Simulation summary

| Compound | Symmetry | Method | Result |
|---|---|---|---|
| CoBrCl | Cc, #9 | r²SCAN | unit-cell volume 335.5 Å³; number of atoms in the cell 12 |
| Al3MoO6 | R3, #146 | r2SCAN+U | unit-cell volume (hexagonal axes, Z = 3) 282.3 Å³ |
| Pt7Zn2 | P-31m, #162 | PBEsol | unit-cell volume (9 atoms) 131.6 Å³ |
| sursassite (Mn2Al3Si3O11(OH)3) | - | vdW-DF-cx | unit-cell volume (50 atoms) 456.0 Å³ |